{"compound": "Sc2Ir", "space_group": "Fd-3m", "method": "DFT-r2SCAN", "average Bader volume per Sc atom [Å^3]": 12.6, "average Bader volume per Ir atom [Å^3]": 30.8}
{"compound": "Ni6CuZn", "space_group": "P-6m2", "method": "DFT-r2SCAN", "average Bader volume per Ni atom [Å^3]": 11.0, "average Bader volume per Cu atom [Å^3]": 10.7, "average Bader volume per Zn atom [Å^3]": 10.4}
{"compound": "Rb5UF9", "space_group": "Cmc21", "method": "r²SCAN+U", "average Bader volume per Rb atom [Å^3]": 25.2, "average Bader volume per U atom [Å^3]": 15.7, "average Bader volume per F atom [Å^3]": 16.2}
{"compound": "Ti6RhGa", "space_group": "Amm2", "method": "DFT-r2SCAN", "average Bader volume per Ti atom [Å^3]": 13.4, "average Bader volume per Rh atom [Å^3]": 26.7, "average Bader volume per Ga atom [Å^3]": 23.0}
{"compound": "NiGeS3", "space_group": "Amm2", "method": "r²SCAN+rVV10", "average Bader volume per Ni atom [Å^3]": 14.6, "average Bader volume per Ge atom [Å^3]": 13.4, "average Bader volume per S atom [Å^3]": 27.7}
{"compound": "SrIrCu", "space_group": "Imma", "method": "DFT-r2SCAN", "average Bader volume per Sr atom [Å^3]": 16.7, "average Bader volume per Ir atom [Å^3]": 23.5, "average Bader volume per Cu atom [Å^3]": 15.7}
{"compound": "Y4Mg3Ni2", "space_group": "P2/m", "method": "DFT-r2SCAN", "average Bader volume per Y atom [Å^3]": 20.4, "average Bader volume per Mg atom [Å^3]": 25.6, "average Bader volume per Ni atom [Å^3]": 29.0}
{"compound": "C9H13Cl2N3O4PtS", "space_group": "P-1", "method": "r²SCAN+rVV10", "average Bader volume per Cl atom [Å^3]": 31.3}
{"compound": "Cs2MnBr2Cl4", "space_group": "I4/mmm", "method": "r²SCAN+U+rVV10", "average Bader volume per Cs atom [Å^3]": 35.1, "average Bader volume per Mn atom [Å^3]": 8.8, "average Bader volume per Br atom [Å^3]": 35.1, "average Bader volume per Cl atom [Å^3]": 29.9}
{"compound": "Na3Tl2RuO6", "space_group": "C2/m", "method": "DFT-r2SCAN", "average Bader volume per Na atom [Å^3]": 8.2, "average Bader volume per Tl atom [Å^3]": 18.4, "average Bader volume per Ru atom [Å^3]": 10.9, "average Bader volume per O atom [Å^3]": 14.0}
{"compound": "Ba2Ir12Si7", "space_group": "P-6", "method": "DFT-r2SCAN", "average Bader volume per Ba atom [Å^3]": 20.0, "average Bader volume per Ir atom [Å^3]": 18.8, "average Bader volume per Si atom [Å^3]": 9.1}
{"compound": "Sr7CaCoFe7O24", "space_group": "R3m", "method": "r²SCAN+U", "average Bader volume per Sr atom [Å^3]": 14.9, "average Bader volume per Ca atom [Å^3]": 11.9, "average Bader volume per Co atom [Å^3]": 7.0, "average Bader volume per Fe atom [Å^3]": 6.6, "average Bader volume per O atom [Å^3]": 11.7}
{"compound": "CuMg2AlSe4", "space_group": "I-42m", "method": "DFT-r2SCAN", "average Bader volume per Cu atom [Å^3]": 16.2, "average Bader volume per Mg atom [Å^3]": 6.8, "average Bader volume per Al atom [Å^3]": 6.4, "average Bader volume per Se atom [Å^3]": 38.8}
{"compound": "C12H18BrN4O3Re", "space_group": "P-1", "method": "r²SCAN+rVV10", "average Bader volume per N atom [Å^3]": 10.8, "average Bader volume per H atom [Å^3]": 5.9, "average Bader volume per Re atom [Å^3]": 13.7, "average Bader volume per C atom [Å^3]": 9.3, "average Bader volume per O atom [Å^3]": 19.2, "average Bader volume per Br atom [Å^3]": 42.1}
{"compound": "Sr4SeBr6", "space_group": "P42/nmc", "method": "r²SCAN+rVV10", "average Bader volume per Sr atom [Å^3]": 20.0, "average Bader volume per Se atom [Å^3]": 50.9, "average Bader volume per Br atom [Å^3]": 40.6}
{"compound": "LiSr2Ge3", "space_group": "Pnnm", "method": "DFT-r2SCAN", "average Bader volume per Li atom [Å^3]": 4.2, "average Bader volume per Sr atom [Å^3]": 20.7, "average Bader volume per Ge atom [Å^3]": 35.4}